Calculations on orthorhombic LaCoS₃ in Pnma, no. 62 with DFT (r2SCAN) yield a volume of the conventional unit cell (Z = 4) of 372.0 Å³.
With r2SCAN+U, we obtain for orthorhombic Sr₂AlVO₅ in Ima2, no. 46 a unit-cell volume (Z = 4) of 471.2 Å³.
Calculations on tetragonal HoCo₂Si₂ in I4/mmm, no. 139 with DFT (PBEsol) yield a unit cell volume of 141.3 Å³ and a number of formula units Z of 2.
Calculations on monoclinic ordered PtPd₃As₀.₅P₀.₅ in Cm, no. 8 with N12 yield a unit cell volume (20 atoms) of 305.6 Å³.
With DFT (LDA), we obtain for Bi2SbAs5Te6 in Pm (remark: doubtful: it relaxed to a cell whose proportions differ from the given one's by over 8%) a cell volume of 387.3 Å³ and a number of formula units Z of 1.
With DFT (r2SCAN), we obtain for triclinic CuHf₂O₅ in P1, no. 1 a unit-cell volume (80 atoms) of 888.8 Å³.
Calculations on monoclinic Cs₃LiBS₄ in C2/m, no. 12 with DFT (r2SCAN) yield a volume of the unit cell of 1230 Å³, a number of formula units Z of 4 and a volume per atom of 34.18 Å³.
Calculations on monoclinic Ca₂Si₃O₈ in C2/m, no. 12 with DFT (r2SCAN) yield a unit cell volume of 271.3 Å³ and a number of atoms in the cell of 26.
Calculations on trigonal Ga₂Al₄O₉ in P3̄c1, no. 165 with DFT (r2SCAN) yield a conventional cell volume of 266.4 Å³ and a number of atoms in the cell of 30.
Calculations on monoclinic K₃Li₂F₇ in P2/m, no. 10 with DFT (r2SCAN) yield a cell volume V of 163.9 Å³, a number of atoms in the cell of 12 and a volume per atom of 13.66 Å³.
With DFT (r2SCAN), we obtain for rhombohedral BaPdCuGa in R3m, no. 160 a conventional cell volume (hexagonal axes) of 280.4 Å³ and a number of formula units Z of 3.
Calculations on orthorhombic LiLaSnP₂ in Pmmm, no. 47 with SevenNet-0 (machine-learned potential) yield a conventional cell volume of 109.0 Å³ and a number of formula units Z of 1.
Calculations on bct Sn in I4/mmm, no. 139 with DFT (r2SCAN) yield a volume of the conventional unit cell of 54.21 Å³ and a number of atoms in the cell of 2.
Calculations on orthorhombic CsAuS in Cmcm, no. 63 with DFT (r2SCAN) yield a volume of the conventional unit cell (Z = 4) of 408.0 Å³.
Calculations on monoclinic Na₄H₄TeSSe₂ in Cm, no. 8 with hybrid DFT (HSE06) yield a conventional cell volume of 493.9 Å³ and a number of formula units Z of 2.
With DFT (PBEsol), we obtain for Ni7PdSi4 in I-42m a volume of the conventional unit cell (24 atoms) of 299.3 Å³.
With SG4, we obtain for tetragonal La₄AsSe₇ in P4̄m2, no. 115 a cell volume V of 292.9 Å³ and a number of atoms in the cell of 12.
Calculations on ScCo2Ga3 in Cmcm with HISS yield a cell volume V (24 atoms) of 342.4 Å³.
Calculations on monoclinic TiCl₄ in C2/c, no. 15 with optB88-vdW yield a volume of the conventional unit cell of 488.5 Å³ and a number of formula units Z of 4.
With MACE-MPA-0 (machine-learned potential), we obtain for L12 Au₃Li a cell volume V (Z = 1) of 67.78 Å³.
Calculations on GeSi3C3Sn in P3m1 with DFT (LDA) yield a volume of the unit cell (8 atoms) of 108.7 Å³.
With DFT (PBE), we obtain for tetragonal TaNbW₂ in P4/mmm, no. 123 a unit cell volume of 67.98 Å³ and a number of formula units Z of 1.
With MACE-MPA-0 (machine-learned potential), we obtain for cubic Co₃Al in Fm3̄m, no. 225 a unit-cell volume of 184.3 Å³ and a number of formula units Z of 4.
With DFT (PBEsol), we obtain for hexagonal AuBiO₂ in P6₃/mmc, no. 194 a unit-cell volume (Z = 2) of 145.9 Å³.